Calculated properties

formula, symmetry, case, theory, remark, result
Ir3Ga2Al, P4/mmm, -, r2SCAN meta-GGA, -, Al quadrupolar coupling constant CQ (absolute value) 0.773 MHz; frequency of the uppermost Al NQR line 0.232 MHz
Al4As2PSb, "I-4, #82", -, SevenNet-0+D3(BJ) (machine-learned potential), -, cell volume per atom 23 Å³ per atom
CdHg2Se3TeZn, "Cm, #8", -, PET-OMAD-S (machine-learned potential), -, bulk modulus K 49 GPa
La4Zn2Ga, R-3m, -, PET-MAD-S 1.6 (machine-learned potential), -, C44 8.12 GPa; Voigt-Reuss-Hill Poisson ratio ν_VRH 0.389; isotropic aggregate VP 2.669 km s⁻¹; transverse acoustic velocity vT in polycrystalline form 1.138 km s⁻¹; elastic Debye temperature θD 124.3 K
C4CaLi2, "Pnma, #62", -, the RPA on formation and cohesion (on r²SCAN's orbitals), -, RPA energy of formation ΔEf -0.12 eV per atom; E_coh (RPA) 4.81 eV per atom
antimonselite (antimony(III) selenide), -, H_i, HSE06 hybrid DFT, -, (+1/−1) transition level above the valence band 1.04 eV; (+1/−1) transition level below the conduction band 0.40 eV
"GaAs/AlSb0.5625P0.4375 heterostructure, strained to GaAs (001)", -, -, HSE06 + SOC, -, calculated band gap of the first layer 1.304 eV; calculated band gap of the second layer 1.027 eV
Zr0.35Mo0.65S2, "R3m, #160", chemically disordered alloy, r²SCAN+rVV10, -, cell volume per atom 19 Å³ per atom
Al4Co5Cr, "P4/mmm, #123", "(110)-oriented surface, d_slab = 8.0 Å", r2SCAN meta-GGA, -, net magnetization 0.5 μB per atom
DyMoO6Sr2, "P21/c, #14", -, r²SCAN+U, -, cell volume per atom 14 Å³ per atom
Ac3Li2O9Os, "P-3m1, #164", -, r2SCAN meta-GGA, -, T_Curie 169 K; mean-field estimate of the ordering temperature 255 K; θCW 255 K; width of the magnon spectrum 208 meV
ZnTiNb2O8, P2, -, r2SCAN meta-GGA, -, elastic tensor component C44 52.6 GPa; elastic tensor component C55 90.0 GPa; elastic tensor component C66 40.3 GPa; elastic tensor component C15 1.1 GPa; elastic tensor component C25 -11.2 GPa; elastic tensor component C35 0.6 GPa
LaAg4Ga, F-43m, -, r2SCAN meta-GGA, -, electron occupation of the 4s subshell per gallium atom 1.4; occupied Ga 4s band centre relative to the VBM -5.69 eV; electron occupation of the 4p subshell per gallium atom 2.5; occupied Ga 4p band centre relative to the VBM -1.81 eV
Pd3Sn, I4/mmm, on the lattice of Ni3Sn, optB88-vdW, -, calculated band gap 0.0 eV
InPdRu2Sc4, "R-3m, #166", -, r2SCAN meta-GGA, "metallic, and in good metals electrons carry most of the heat", bulk modulus divided by modulus of rigidity 2.91; compressional wave velocity 5.11 km s⁻¹; transverse sound velocity 2.48 km s⁻¹; Debye velocity 2.79 km s⁻¹; Debye temperature 317 K; minimum phonon thermal conductivity 0.82 W m-1 K-1
Ba4CeZr3O12, Im-3m, -, HSE06 hybrid DFT, -, calculated band gap including spin-orbit coupling 4.30 eV
CdGe2P4Zn, "I-4, #82", -, r²SCAN + SOC, -, VB split-off energy 0.079 eV; valence-band spin splitting 1 meV; α (VB spin splitting) 0.09 eV Å; SOC-induced conduction-band spin splitting 0.00 meV
F9MoSn3, "Cc, #9", -, r²SCAN+U, -, Mo–F nearest-neighbor distance 2.06 Å; Sn–F nearest-neighbor distance 2.06 Å
Ba3In3Pd, "C2/m, #12", -, r2SCAN meta-GGA, -, electron occupation of the 5p subshell per indium atom 2.6; In 5p-band center vs. EF (occupied states) -1.45 eV
IrLa, "R-3m, #166", -, DFT-LDA, doubtful: it includes the strain energy of another functional's geometry, E_form -0.4 eV per atom
platinous sulfide (PtS), "P42/m, #84", -1.5% axial strain in the [110] direction, PET-MAD-S 1.6 (machine-learned potential), -, lowest ω_opt(Γ) (< 0 if imaginary) 84.45 cm⁻¹
YMg3Ru, P21/m, -, r2SCAN meta-GGA, -, interband ε2 at 0.5 eV 84; interband ε2 at 0.75 eV 69; interband ε2 at 1 eV 44; interband ε2 at 1.25 eV 29; interband ε2 at 1.5 eV 22; interband ε2 at 2 eV 16
BaCoFO4P, "P212121, #19", -, r²SCAN+U, -, ΔE_hull 0.0 meV/atom; volumetric mass density 4.87 g/cm^3
LaNiRhIn2, P4/nmm, -, r2SCAN meta-GGA, -, rigidity modulus 20.7 GPa; tensile modulus 57.9 GPa; transverse contraction ratio 0.40; volumetric mass density 8.32 g/cm^3; bulk modulus of elasticity 96.6 GPa; universal elastic anisotropy (AU) 1.1
Cl6NaRbTa, "P-31c, #163", -, r²SCAN+rVV10, -, EFG Vzz (Rb) -1.87 ×10²¹ V/m²; EFG asymmetry (Rb) 0.39; Rb quadrupolar coupling constant CQ (absolute value) 6.05 MHz; frequency of the uppermost Rb NQR line 3.10 MHz; EFG Vzz (Na) 0.29 ×10²¹ V/m²; EFG asymmetry (Na) 0.21
Au2MnNb, "P4/mmm, #123", -, r2SCAN meta-GGA, -, product of resistivity and electron mean free path along the least favourable axis 30.2 ×10⁻¹⁶ Ω m²
AlCsHSb, "R3m, #160", -, r²SCAN+rVV10 shifted to the HSE06 gap, -, RI at 589 nm (polarization ⊥ c) 3.04; refractive index along the c axis at 589 nm 2.47
Nb4Pd4Pt3, "C2/m, #12", -, r2SCAN meta-GGA, -, energy width ΔE of the hyperbolic window 0.00 eV; interband ε2 averaged over 800–2500 nm 48
HfIr4Zn2Zr, "P4/mmm, #123", -, r2SCAN meta-GGA, -, electron occupation of the 3d subshell per zinc atom 10; Zn 3d-band center vs. EF (occupied states) -7.49 eV
GePtSr, "P213, #198", -, r2SCAN meta-GGA, -, unscreened free-carrier plasma energy ħω_p 2.72 eV; lowest plasmon energy 12.15 eV; solar absorptivity of the opaque material 50 %; luminous transmittance of a 10 nm thick film 30 %; interband ε2 averaged over 800–2500 nm 23
FeMoV4, "P4/mmm, #123", -, r2SCAN meta-GGA, -, average V Bader charge 0.41 e; average Mo Bader charge -0.74 e; average Fe Bader charge -0.89 e
B2Ba2CaO14Si4, "I-42m, #121", -, HSE06 hybrid DFT, -, calculated band gap 6.7 eV